First-principles data

Compound	Symmetry	Functional	Remark	Result
TiTaZn₂	P4/mmm, #123	DFT (r2SCAN)	-	E_above_hull 69 meV/atom; cohesive energy 4.05 eV atom⁻¹; DOS at EF 0.43 per eV per atom; band-structure Sommerfeld coefficient γ_band 4.04 mJ/(mol K²); density ρ 9.61 g/cm^3; ΔEf with SOC -0.150 eV atom⁻¹
Ca6PdAu5	Cmmm	DFT (r2SCAN)	-	E_above_hull 38 meV/atom; cohesive energy 3.60 eV atom⁻¹; DOS at EF 0.62 per eV per atom; band-structure Sommerfeld coefficient γ_band 17.6 mJ/(mol K²); density ρ 7.98 g/cm^3; ΔEf with SOC -0.794 eV atom⁻¹
ScCoPtGa	F4̄3m, #216	DFT (r2SCAN)	-	E_above_hull 89 meV/atom; cohesive energy 5.09 eV atom⁻¹; DOS at EF 0.26 per eV per atom; band-structure Sommerfeld coefficient γ_band 2.40 mJ/(mol K²); density ρ 10.25 g/cm^3; ΔEf with SOC -0.765 eV atom⁻¹
ScHfRh₂	Fm3̄m, #225	DFT (r2SCAN)	-	E_above_hull 22 meV/atom; cohesive energy 6.31 eV atom⁻¹; DOS at EF 0.78 per eV per atom; band-structure Sommerfeld coefficient γ_band 7.36 mJ/(mol K²); density ρ 10.54 g/cm^3; ΔEf with SOC -0.991 eV atom⁻¹
BaSrMgSn	F-43m	DFT (r2SCAN)	-	E_above_hull 147 meV/atom; cohesive energy 2.65 eV atom⁻¹; DOS at EF 0.22 per eV per atom; band-structure Sommerfeld coefficient γ_band 2.08 mJ/(mol K²); density ρ 4.20 g/cm^3; ΔEf with SOC -0.455 eV atom⁻¹
Y₃RhAu₂In₃	P6̄2m, #189	DFT (r2SCAN)	-	E_above_hull 0.0 meV/atom; cohesive energy 4.42 eV atom⁻¹; DOS at EF 0.54 per eV per atom; band-structure Sommerfeld coefficient γ_band 11.52 mJ/(mol K²); density ρ 9.20 g/cm^3; ΔEf with SOC -0.906 eV atom⁻¹
Ta2Co3Ir3	Pmmm	DFT (r2SCAN)	-	E_above_hull 20 meV/atom; cohesive energy 6.85 eV atom⁻¹; DOS at EF 0.57 per eV per atom; band-structure Sommerfeld coefficient γ_band 10.80 mJ/(mol K²); density ρ 17.01 g/cm^3; ΔEf with SOC -0.419 eV atom⁻¹
MgPd₆Cu₅	Immm, #71	DFT (r2SCAN)	-	E_above_hull 0.0 meV/atom; cohesive energy 4.07 eV atom⁻¹; DOS at EF 0.25 per eV per atom; band-structure Sommerfeld coefficient γ_band 7.0 mJ/(mol K²); density ρ 10.03 g/cm^3
YCo₃P₂	C2/m, #12	DFT (r2SCAN)	-	E_above_hull 44 meV/atom; cohesive energy 5.03 eV atom⁻¹; DOS at EF 0.37 per eV per atom; band-structure Sommerfeld coefficient γ_band 5.22 mJ/(mol K²); density ρ 7.04 g/cm^3
Sc₂IrCuIn₄	Amm2, #38	DFT (r2SCAN)	-	E_above_hull 51 meV/atom; cohesive energy 4.04 eV atom⁻¹; DOS at EF 0.39 per eV per atom; band-structure Sommerfeld coefficient γ_band 7.36 mJ/(mol K²); density ρ 8.37 g/cm^3; ΔEf with SOC -0.460 eV atom⁻¹
NdNi₂Sn₂	I4/mmm, #139	DFT (r2SCAN)	4f levels left out	E_above_hull 49 meV/atom; DOS at EF 0.67 per eV per atom; band-structure Sommerfeld coefficient γ_band 7.90 mJ/(mol K²); density ρ 8.20 g/cm^3; ΔEf with SOC -0.497 eV atom⁻¹
Ti₆AlSn	P6̄m2, #187	DFT (r2SCAN)	-	E_above_hull 21 meV/atom; cohesive energy 4.67 eV atom⁻¹; DOS at EF 0.67 per eV per atom; band-structure Sommerfeld coefficient γ_band 12.56 mJ/(mol K²); density ρ 5.21 g/cm^3; ΔEf with SOC -0.299 eV atom⁻¹
Sr₄Ag₃In	Pmm2, #25	DFT (r2SCAN)	-	E_above_hull 27 meV/atom; cohesive energy 2.60 eV atom⁻¹; DOS at EF 0.69 per eV per atom; band-structure Sommerfeld coefficient γ_band 13.04 mJ/(mol K²); density ρ 5.00 g/cm^3
Ca₅Mg₄Al	P4/mmm, #123	DFT (r2SCAN)	-	E_above_hull 41 meV/atom; cohesive energy 2.19 eV atom⁻¹; DOS at EF 0.71 per eV per atom; band-structure Sommerfeld coefficient γ_band 16.8 mJ/(mol K²); density ρ 1.79 g/cm^3
NbRu₆Ga₅	Cmmm, #65	DFT (r2SCAN)	-	E_above_hull 0.0 meV/atom; cohesive energy 5.30 eV atom⁻¹; DOS at EF 0.66 per eV per atom; band-structure Sommerfeld coefficient γ_band 18.7 mJ/(mol K²); density ρ 10.48 g/cm^3
Rb3CrNp3Se8	R-3m	r2SCAN+rVV10	-	E_above_hull 43 meV/atom; cohesive energy 4.39 eV atom⁻¹; DOS at EF 0.18 per eV per atom; band-structure Sommerfeld coefficient γ_band 6.3 mJ/(mol K²); density ρ 5.77 g/cm^3; ΔEf with SOC -1.497 eV atom⁻¹
ZrV₅P₃	P2₁/m, #11	DFT (r2SCAN)	-	E_above_hull 2 meV/atom; cohesive energy 5.35 eV atom⁻¹; DOS at EF 0.43 per eV per atom; band-structure Sommerfeld coefficient γ_band 9.00 mJ/(mol K²); density ρ 5.96 g/cm^3
Nb₄CoAs	P4/mcc, #124	DFT (r2SCAN)	-	E_above_hull 74 meV/atom; cohesive energy 5.86 eV atom⁻¹; DOS at EF 0.54 per eV per atom; band-structure Sommerfeld coefficient γ_band 7.62 mJ/(mol K²); density ρ 8.58 g/cm^3
ErTiSi	P4/nmm, #129	DFT (r2SCAN)	-	E_above_hull 0.0 meV/atom; DOS at EF 0.41 per eV per atom; band-structure Sommerfeld coefficient γ_band 2.91 mJ/(mol K²); density ρ 6.70 g/cm^3; total magnetic moment μ_tot excluding 4f electrons 0.48 μB per formula unit
Ta6Mo2Rh	C2/m	DFT (r2SCAN)	-	E_above_hull 0.0 meV/atom; cohesive energy 7.45 eV atom⁻¹; DOS at EF 0.37 per eV per atom; band-structure Sommerfeld coefficient γ_band 7.92 mJ/(mol K²); density ρ 15.08 g/cm^3; ΔEf with SOC -0.297 eV atom⁻¹
Ti2Ru5GeB2	P4/mbm	DFT (r2SCAN)	-	E_above_hull 0.0 meV/atom; cohesive energy 6.36 eV atom⁻¹; DOS at EF 0.44 per eV per atom; band-structure Sommerfeld coefficient γ_band 10.5 mJ/(mol K²); density ρ 9.28 g/cm^3
ScMnGa₅	P4/mmm, #123	DFT (r2SCAN)	-	E_above_hull 14 meV/atom; cohesive energy 3.42 eV atom⁻¹; DOS at EF 0.35 per eV per atom; band-structure Sommerfeld coefficient γ_band 5.81 mJ/(mol K²); density ρ 6.34 g/cm^3
TlCu₂MnS₄	I4̄2m, #121	DFT (r2SCAN)	-	E_above_hull 30 meV/atom; cohesive energy 3.62 eV atom⁻¹; DOS at EF 0.37 per eV per atom; band-structure Sommerfeld coefficient γ_band 6.88 mJ/(mol K²); density ρ 5.21 g/cm^3; ΔEf with SOC -0.503 eV atom⁻¹
La₃AgSn	C2/m, #12	DFT (r2SCAN)	-	E_above_hull 87 meV/atom; cohesive energy 4.05 eV atom⁻¹; DOS at EF 0.83 per eV per atom; band-structure Sommerfeld coefficient γ_band 9.80 mJ/(mol K²); density ρ 6.85 g/cm^3; ΔEf with SOC -0.467 eV atom⁻¹